DFT results

Task: estimate the r²SCAN with spin-orbit coupling result for Rb2Lu2TeS3 (space group R3m).
Answer: spin splitting at the top of the valence band with the r2SCAN meta-GGA 0.000 meV, valence-band-edge Rashba constant calculated with r²SCAN 0.00 eV Å, r2SCAN spin splitting at the conduction band minimum 0.000 meV, r2SCAN Rashba coefficient αR at the CBM 0.04 eV Å and valley splitting energy at the top of the valence band with the r2SCAN meta-GGA 0.000 meV

Q: What does DFT (r2SCAN) give for Cs2HfF6 (space group Fm-3m)?
A: The ρ is 4.74 g/cm3, the signed distance to the hull of all other phases (positive above) is 32 meV atom⁻¹ and the cohesive energy is 5.13 eV atom⁻¹.

Q: What does hybrid DFT (HSE06) give for LiScSe₂ (space group P3m1, #156)?
A: The calculated band gap is 2.36 eV.

Task: estimate the HSE06+D3 result for Tl2Hg3Se3S (space group Cc).
Answer: calculated direct band gap 1.98 eV, ρ 9.06 g/cm3 and signed distance to the hull of all other phases (positive above) 0 meV atom⁻¹

Q: What does r²SCAN with spin-orbit coupling give for NaSrBi (space group P63/mmc)?
A: The E_inv (r2SCAN, negative for inverted bands) is -0.48 eV.

Task: estimate the a learned potential, quasi-harmonic to first order, on a structure that the potential relaxed and DFT didn't result for LiNi₂CrO₄ (space group I4/mmm, #139).
Answer: MLIP-predicted CLTE at T = 300 K, averaged over the three axes 9.7 ppm/°C, mean linear thermal expansion coefficient from 300 to 1000 K predicted by a machine-learning potential 11.6 ppm/°C, mean Grüneisen constant at 300 K using a machine-learned force field 1.48, thermal pressure coefficient at 300 K from a machine-learning potential 5.36 MPa/K, αa(300 K) from a machine-learned interatomic potential 7.3 ppm/°C and coefficient of thermal expansion in the b direction at 300 K calculated with a machine learning interatomic potential 7.3 ppm/°C

Q: What does DFT (r2SCAN) give for V₂MoO₈ (space group C2/m, #12)?
A: The ρ is 3.94 g/cm3, the signed distance to the hull of all other phases (positive above) is 66 meV atom⁻¹ and the cohesive energy is 5.68 eV atom⁻¹.

Task: estimate the DFT (PBEsol) result for AuGaPAs (space group P3m1, #156).
Answer: wavenumber of the lowest-lying optical phonon at the Brillouin zone centre (negative if imaginary) 48.04 cm⁻¹

Q: What does DFT (r2SCAN) give for LaMg5P4 (space group P-3m1)?
A: The calculated band gap is 0.00 eV.

Q: What does derived from perturbation theory for the dielectric response (r²SCAN) give for TaOCl₂ (space group C2/m, #12)?
A: The largest principal refractive index is 2.39 and the max. principal BEC of Ta is 9.15 e.

Q: What does r²SCAN+rVV10 give for PbNb₆S₈ (space group P3̄, #147)?
A: The spin polarization P of the electric current (P < 0 for minority spin) is 0.0 %, the square root of the Fermi-surface average of v_F² is 4.66 10⁵ m/s, the minimum directional plasma frequency is 0.60 eV, the electron mean free path–resistivity product λρ_0 is 50.9 10⁻¹⁶ Ω m², the (ρλ)_min (best transport axis) is 18.1 10⁻¹⁶ Ω m² and the (ρλ)_max (worst axis) is 528.8 10⁻¹⁶ Ω m².

Q: What does LDA (VWN) give for antifluorite Na₂S (space group Fm3̄m, #225) (pressurized to 2 GPa) (remark: doubtful)?
A: The hole effective mass (harmonic mean over directions) is 0.906 m_0.

Q: What does an independent-particle absorption spectrum (r²SCAN, shifted to G0W0's gap) give for Ba₂HfSbO₆ (space group R3m, #160) (gap: G0W0, wavelength: 589, thickness: 500)?
A: The calculated optical absorption edge minus bandgap is 0.04 eV, the refractive index at a wavelength of 589 nm is 2.13 and the birefringence at 589 nm is 0.029.

Q: What does PBEsol+D3 give for Tl₂Al₂SSe₃ (space group P3m1, #156) (uniaxially strained by -2.4% along [11̄00])?
A: The hole effective mass (harmonic mean over directions) is 0.367 m_0.

Q: What does DFT (r2SCAN) give for LiSr₃Fe₂N₃ (space group Cccm, #66)?
A: The volume per atom is 17.9 Å³ per atom.

Q: What does DFT (r2SCAN) give for Mn3AsSe2 (space group R3m)?
A: The ρ is 5.72 g/cm3, the signed distance to the hull of all other phases (positive above) is 76 meV atom⁻¹, the cohesive energy is 3.64 eV atom⁻¹ and the electronic density of states at the Fermi level N(EF) is 0.16 per eV per atom.